DFT results

1. CuIrSc2 (Fm-3m, No. 225): GGA-PBEsol conventional cell volume (16 atoms) 261.5 Å³
2. V5W4Nb (P4/mmm, No. 123): r2SCAN meta-GGA volume of the conventional unit cell (10 atoms) 146.6 Å³
3. GaCd2AgTe4 (Pm, No. 6): HSE06 hybrid DFT cell volume V 268.0 Å³, number of formula units Z 1
4. Pd3Fe2Si (P4/mmm, No. 123): r2SCAN meta-GGA unit cell volume (6 atoms) 82.68 Å³